| compound | space group | functional | result |
|---|---|---|---|
| Fr3CrF7 | Pbam | r²SCAN+U | shortest Cr–F bond length 1.83 Å; shortest Fr–F bond length 3.08 Å |
| PtMg2SrSi | I4mm, no. 107 | r2SCAN | shortest Pt–Si bond length 2.37 Å; shortest Mg–Pt bond length 2.72 Å; shortest Sr–Si bond length 3.34 Å |
| GaZn2Ir2 | P4/mbm, no. 127 | r2SCAN | shortest Ir–Ga bond length 2.41 Å; shortest Ir–Zn bond length 2.63 Å |
| FeBa3SbO7 | I4mm, no. 107 | r²SCAN+U | shortest Sb–O bond length 1.91 Å; shortest Fe–O bond length 1.96 Å; shortest Ba–O bond length 2.58 Å |
| C14H13Cl2NO3 | P-1, no. 2 | r²SCAN+rVV10 | shortest C–Cl bond length 1.74 Å |
| BiInAu5 | P4/mmm, no. 123 | r2SCAN | distance between nearest gold atoms 2.92 Å; shortest Au–In bond length 2.92 Å; shortest Au–Bi bond length 3.01 Å |
| AlNaAs2O7 | P21/c, no. 14 | r2SCAN | shortest As–O bond length 1.65 Å; shortest Al–O bond length 1.88 Å; shortest Na–O bond length 2.27 Å |
| BaSbTe2F | P4/nmm | r²SCAN+rVV10 | shortest Ba–F bond length 2.65 Å; shortest Sb–Te bond length 2.75 Å |
| BiYNa2S4 | P2/m, no. 10 | r2SCAN | shortest Y–S bond length 2.76 Å; shortest Bi–S bond length 2.82 Å; shortest Na–S bond length 2.89 Å |
| Ba4SrBr10 | I4/m | r²SCAN+rVV10 | shortest Sr–Br bond length 3.22 Å; shortest Ba–Br bond length 3.30 Å |
| Cs4P2Se9 | C2/c, no. 15 | r²SCAN+rVV10 | shortest P–Se bond length 2.16 Å; distance between nearest selenium atoms 2.35 Å; shortest Cs–Se bond length 3.64 Å |
| GaPdYCa | F-43m, no. 216 | r2SCAN | shortest Ca–Ga bond length 3.07 Å; shortest Ca–Pd bond length 3.07 Å; shortest Y–Pd bond length 3.07 Å |
| κ-Mo4Zr9P | - | r2SCAN | shortest Zr–P bond length 2.71 Å; distance between nearest molybdenum atoms 2.72 Å; shortest Zr–Mo bond length 2.92 Å |
| Ru2LaGeN | Cmcm, no. 63 | r2SCAN | shortest Ru–N bond length 1.87 Å; shortest Ru–Ge bond length 2.54 Å; shortest La–N bond length 2.75 Å |
| PdHfTe2 | P21/c | r²SCAN+rVV10 | shortest Pd–Te bond length 2.67 Å; shortest Pd–Hf bond length 2.79 Å |
| Mg16AgAl12 | R3m | r2SCAN | distance between nearest aluminum atoms 2.67 Å; shortest Mg–Ag bond length 2.79 Å; shortest Mg–Al bond length 2.85 Å; distance between nearest magnesium atoms 3.00 Å |
| PdCuAs | I4mm | r2SCAN | shortest Cu–As bond length 2.47 Å; shortest Pd–Cu bond length 2.61 Å |
| Ga3Cu4Sr2Ge | P-4m2, no. 115 | r2SCAN | shortest Cu–Ga bond length 2.46 Å; shortest Cu–Ge bond length 2.52 Å; shortest Sr–Cu bond length 3.28 Å |
| La2Au3Ga4Sn | P-4m2 | r2SCAN | shortest Au–Ga bond length 2.49 Å; shortest Ga–Sn bond length 2.74 Å; shortest La–Ga bond length 3.37 Å |
| Co6HfLaB4 | Pmmm, no. 47 | r2SCAN | shortest Co–B bond length 2.03 Å; shortest Hf–Co bond length 2.82 Å; shortest La–Co bond length 2.92 Å |
| V3Sc2O8 | P-1, no. 2 | r²SCAN+U | shortest V–O bond length 1.83 Å; shortest Sc–O bond length 2.08 Å |
| CsRbGeO3 | C2/m | r2SCAN | shortest Ge–O bond length 1.72 Å; shortest Rb–O bond length 2.83 Å; shortest Cs–O bond length 3.02 Å |
| TlFe13Pr6 | I4/mcm, no. 140 | r2SCAN | distance between nearest iron atoms 2.43 Å; shortest Pr–Fe bond length 3.11 Å; shortest Pr–Tl bond length 3.41 Å |
| Fe3Cr2Ge2 | R3m, no. 160 | r2SCAN | shortest Fe–Ge bond length 2.42 Å; shortest Cr–Fe bond length 2.46 Å; distance between nearest iron atoms 2.52 Å; shortest Cr–Ge bond length 2.53 Å |
| Cu2TlCsI4 | I222, no. 23 | r²SCAN+rVV10 | shortest Cu–I bond length 2.43 Å; shortest Tl–I bond length 3.47 Å; shortest Cs–I bond length 3.72 Å |
| Cu2YPrO4 | P-3m1, no. 164 | r2SCAN | shortest Cu–O bond length 1.80 Å; shortest Y–O bond length 2.32 Å; shortest Pr–O bond length 2.39 Å |
| InKTe2 | I4/mcm, no. 140 | r²SCAN+rVV10 | shortest In–Te bond length 2.83 Å; shortest K–Te bond length 3.66 Å |
| magnesium bromide chloride | P21/m, no. 11 | r²SCAN+rVV10 | shortest Mg–Cl bond length 2.51 Å; shortest Mg–Br bond length 2.66 Å |
| ordered Ta0.75Nb0.25Mo | P4/mmm, no. 123 | r2SCAN | shortest Nb–Mo bond length 2.78 Å; shortest Ta–Mo bond length 2.78 Å |
| Gd3Ni6Ga2 | Im-3m | r2SCAN | shortest Ni–Ga bond length 2.46 Å; shortest Gd–Ni bond length 2.77 Å |
| InAuY2 | Amm2, no. 38 | r2SCAN | shortest Au–In bond length 2.98 Å; shortest Y–Au bond length 3.06 Å |
| Zn2OF2 | Ibam | r2SCAN | shortest Zn–F bond length 1.93 Å; shortest Zn–O bond length 1.96 Å |